Q: What does r2SCAN give for delafossite silver cobaltite [R-3m, no. 166]?
A: The unit cell volume (hexagonal axes) is 130.4 Å³ and the number of formula units Z is 3.

Task: estimate the PBEsol result for monoclinic InGa3AlAs2Sb3 [Cm, no. 8].
Answer: unit-cell volume (20 atoms) 543.1 Å³ and volume per atom 27.16 Å³

Task: estimate the r2SCAN result for Ca2Pd5Si3 [Ibam].
Answer: unit cell volume 720.0 Å³, number of formula units Z 4 and volume per atom 18.00 Å³

Task: estimate the PET-OMat-S (machine-learned potential) result for orthorhombic platinum nickel silicide (PtNi5Si6) [Pmm2, no. 25] (remark: doubtful).
Answer: conventional cell volume 146.2 Å³ and number of formula units Z 1

Q: What does LAK give for rock-salt RbCl [Fm-3m]?
A: The volume of the conventional unit cell (8 atoms) is 282.6 Å³.

Q: What does r2SCAN+rVV10 give for tetragonal Cu2TeI4 [I4/m, no. 87]?
A: The cell volume V is 446.2 Å³ and the number of formula units Z is 2.

Q: What does SCAN give for cubic MgTe (magnesium telluride) [Fm-3m, no. 225]?
A: The conventional cell volume (Z = 4) is 209.9 Å³.

Task: estimate the PBEsol result for orthorhombic ScSbO4 [Cmmm, no. 65].
Answer: cell volume V 142.9 Å³ and number of atoms in the cell 12

Task: estimate the optB86b-vdW result for monoclinic POI3 [C2, no. 5].
Answer: unit cell volume (Z = 4) 716.6 Å³

Q: What does PET-OMAD-S (machine-learned potential) give for rock salt tantalum monocarbide [Fm-3m, no. 225]?
A: The cell volume V (Z = 4) is 87.53 Å³.

Task: estimate the PBEsol result for orthorhombic Ag3Au5 intermetallic [Amm2, no. 38].
Answer: cell volume V (Z = 2) 269.9 Å³

Task: estimate the r2SCAN result for tetragonal thorium iridium silicide (ThIrSi3) [I4mm, no. 107].
Answer: unit-cell volume (Z = 2) 177.1 Å³

Q: What does PBEsol give for monoclinic KZn4(BO3)3 [P2/c, no. 13]?
A: The unit-cell volume (Z = 2) is 432.8 Å³.

Q: What does PBE give for D023 zirconium trialuminide [I4/mmm, no. 139]?
A: The volume of the unit cell (16 atoms) is 279.5 Å³.

Q: What does r2SCAN+U give for Pd2VF7 [P42/mnm]?
A: The cell volume is 560.0 Å³ and the number of atoms in the cell is 40.

Q: What does r2SCAN+U give for BaSrTi2O6 [P4/mmm]?
A: The volume of the conventional unit cell (10 atoms) is 123.7 Å³.

Task: estimate the r2SCAN result for rhombohedral lithium osmium beryllium silicide (LiOs2Be7Si2) [R3m, no. 160].
Answer: unit cell volume (hexagonal axes) 332.3 Å³ and number of formula units Z 3

Q: What does PBE give for monoclinic SnGe2O6 [C2, no. 5]?
A: The cell volume (18 atoms) is 281.9 Å³.

Q: What does SevenNet-l3i5 (machine-learned potential) give for HgCdO2 [R3m]?
A: The volume of the unit cell (hexagonal axes, 12 atoms) is 214.5 Å³ and the volume per atom is 17.88 Å³.

Task: estimate the PET-MAD-S 1.6+D3(BJ) (machine-learned potential) result for tetragonal LiCa2NSe [P4/mmm, no. 123].
Answer: unit cell volume (5 atoms) 90.28 Å³

Task: estimate the rev-vdW-DF2 result for trigonal lead cadmium iodide (Pb2CdI6) [P3m1, no. 156].
Answer: volume of the conventional unit cell (9 atoms) 363.4 Å³ and volume per atom 40.38 Å³

Task: estimate the SevenNet-0 (machine-learned potential) result for orthorhombic strontium ruthenium oxide (Sr3RuO5) [Immm, no. 71].
Answer: unit cell volume 270.6 Å³ and number of atoms in the cell 18

Q: What does MACE-MPA-0 (machine-learned potential) give for rhombohedral Ti2NAs [R3m, no. 160]?
A: The cell volume (hexagonal axes, Z = 3) is 153.6 Å³.

Q: What does PBE give for rhombohedral ordered Mg2Si0.5Ge0.5 [R-3m, no. 166]?
A: The volume of the unit cell (hexagonal axes) is 390.6 Å³, the number of atoms in the cell is 18 and the volume per atom is 21.70 Å³.

Task: estimate the PBEsol result for orthorhombic PdNiCuSn intermetallic [Pmmm, no. 47].
Answer: cell volume V 55.91 Å³ and number of atoms in the cell 4

Task: estimate the r2SCAN+rVV10 result for TaBF8 [C2/m].
Answer: cell volume V (80 atoms) 1063 Å³

Task: estimate the r2SCAN result for tetragonal Ti4WIr3 intermetallic [P4/mmm, no. 123].
Answer: unit cell volume (8 atoms) 120.8 Å³

Q: What does MACE-MPA-0 (machine-learned potential) give for hexagonal scandium indium gallium sulfide (Sc2InGaS6) [P-6m2, no. 187]?
A: The cell volume V is 222.7 Å³ and the number of formula units Z is 1.

Task: estimate the r2SCAN result for hexagonal Mg2IrGa intermetallic [P63/mmc, no. 194].
Answer: unit cell volume (Z = 2) 139.0 Å³

Q: What does PBEsol give for hexagonal Nb3GeO6 [P6322, no. 182]?
A: The cell volume V is 259.5 Å³ and the number of atoms in the cell is 20.

Q: What does SevenNet-0 (machine-learned potential) give for rhombohedral calcium ruthenium nickel oxide (CaRuNi3O8) [R-3m, no. 166]?
A: The volume of the unit cell (hexagonal axes) is 487.1 Å³, the number of formula units Z is 3 and the volume per atom is 12.49 Å³.

Q: What does MACE-MPA-0 (machine-learned potential) give for tetragonal Zr2Co intermetallic [I4/mcm, no. 140]?
A: The unit cell volume (12 atoms) is 221.6 Å³.